Calculated properties

La₄GeTe₃ [Cmmm] was studied in r2SCAN+rVV10, where its magnetic moment equals 0.00 μB/formula unit.

PtRbCsGe [P2₁/m] was studied in r2SCAN+rVV10, where its magnetic moment equals 0.00 μB/formula unit.

CuPt₃Ni₂ [P4/mmm] was studied in r2SCAN meta-GGA, where its magnetic moment equals 2.91 μB/formula unit.

Within r2SCAN+rVV10, LiCs₂SbF₆ [P4/nmm] is found to have a magnetic moment of 0.00 μB/formula unit.

TaGaZn₂N₄ [Pmn2₁] was studied in r2SCAN meta-GGA, where its magnetic moment equals 0.00 μB/formula unit.

Cd₅V₄O₁₂ [C2/c] was studied in mBEEF (remark: another spin order may be lower), where its magnetic moment equals 6.00 μB/formula unit.

BeLiAs [Pnma] was studied in HSE06+D3, where its magnetic moment equals 0.00 μB/formula unit.

Within rMS-RPBEl, Os₂PuSi₂ [I4/mmm] is found to have a magnetic moment of 4.96 μB/formula unit.

Au₂UB₂C [I4/mmm] was studied in GGA-PBEsol, where its magnetic moment equals 0.00 μB/formula unit.

Within r2SCAN meta-GGA, ThLa₃ON₃ [Pm3̄m] is found to have a magnetic moment of 0.00 μB/formula unit.

Al₄Li₃AsS₆ [R3] was studied in r2SCAN meta-GGA, where its magnetic moment equals 0.00 μB/formula unit.

Within DFT-LDA, SbNi₂GaO₆ [R3] is found to have a magnetic moment of 0.00 μB/formula unit.